Computed values

| Formula | Space group | Case | Theory | Remark | Result |
|---|---|---|---|---|---|
| silver bismuthate | Cmmm | - | r2SCAN | - | EFG tensor eigenvalue Vzz for Bi 17.1 ×10²¹ V/m²; ηQ(Bi) 0.73; Bi quadrupolar coupling constant CQ (absolute value) 174 MHz; Bi NQR frequency ν_NQR (highest line) 27.7 MHz |
| La2ScSn2 | Immm | - | mBEEF | - | average volume per atom 30.2 Å³ per atom |
| LaCuSnS3 | Pnma | - | r2SCAN | - | computed smallest valence-to-conduction band separation at the same k-point 1.18 eV; computed band gap including spin-orbit coupling 1.14 eV |
| amorphous Sn64W20Al16 oxide | - | - | r²SCAN+rVV10 | a learned potential made the glass | Cahill-Pohl minimum thermal conductivity at room temperature 0.89 W/m·K; Cahill-Pohl minimum thermal conductivity at high temperature 0.98 W/m·K; longitudinal sound velocity vl 4.62 km/s; transverse sound speed cT 2.58 km/s |
| molybdenum sulfoselenide | P-3m1 | - | HSE06 | - | high-frequency dielectric constant 12.0; refraction index 3.46; optical birefringence 1.446; sub-bandgap reflectance 0.304; electronic dipole polarizability 10.9 Å³ per formula unit |
| RbFeO6I | P312 | at 5 gigapascals | LDA+U | doubtful: it relaxed to a cell whose proportions differ from the given one's by over 8% | net magnetization 0.44 Bohr magnetons per atom |
| Hf3Co2Ni2Si5 | Pmm2 | - | SevenNet-l3i5 (machine-learned potential) | - | lowest zone-centre optic mode frequency (negative when imaginary) 60.77 cm^-1 |
| KTcF5 | C2/c | - | r2SCAN | - | electron effective mass along the c axis 0.45 mₑ; electron mass parallel to the b-axis 33 mₑ |